First-principles data

- Th(TeO3)2 (P21/c): DFT (r2SCAN) unit cell volume (36 atoms) 585.7 Å³
- Sr-Sm-In compound Sr2SmIn (Fm-3m): PET-OMat-S (machine-learned potential) unit cell volume 598.5 Å³, number of formula units Z 4, volume per atom 37.41 Å³
- AgHg2BSe4 (I-4): MACE-MPA-0 (machine-learned potential) unit cell volume 401.7 Å³, number of atoms in the cell 16
- ZrTiN2 (P4/mmm): DFT (PBEsol) unit cell volume 42.83 Å³, number of formula units Z 1
- Sr2HfNbO6 (strontium hafnium niobium oxide) (P4/mmm): DFT (PBEsol) unit cell volume 133.6 Å³, number of formula units Z 1
- La-Ga compound La3Ga2 (I4/mmm): SCAN+rVV10 unit cell volume (10 atoms) 275.8 Å³
- BGaP2 (R3m): PW91 unit cell volume (hexagonal axes) 196.9 Å³, number of atoms in the cell 12, volume per atom 16.41 Å³
- Na3Sr2CaSb2Bi (Amm2): PET-OMat-S (machine-learned potential) unit cell volume (18 atoms) 573.7 Å³
- CuTaS3 (copper tantalum sulfide) (Pnma): DFT (r2SCAN) unit cell volume 425.8 Å³, number of atoms in the cell 20, volume per atom 21.29 Å³
- Sr2YGeSe5 (Cmc21): r2SCAN+rVV10 unit cell volume 977.8 Å³, number of atoms in the cell 36, volume per atom 27.16 Å³
- Cd-Y-Au-Ag compound Cd3Y3Au2Ag (P-62m): hybrid DFT (HSE06) unit cell volume (Z = 1) 206.2 Å³
- lithium scandium tetrafluoride (LiScF4) (R-3m): DFT (PBE) unit cell volume (hexagonal axes) 206.0 Å³, number of formula units Z 3, volume per atom 11.45 Å³
- Hf-Ti compound HfTi3 (P4/mmm): DFT (r2SCAN) unit cell volume (4 atoms) 74.48 Å³
- cubic perovskite LaNiO3: DFT (PBEsol) unit cell volume 54.06 Å³, number of atoms in the cell 5
- Ni2Au2Sn3 (Amm2): DFT (r2SCAN) unit cell volume (14 atoms) 267.1 Å³, volume per atom 19.08 Å³
- PdPt3Ge4 (palladium platinum germanide) (Pm): DFT (r2SCAN) unit cell volume (8 atoms) 131.0 Å³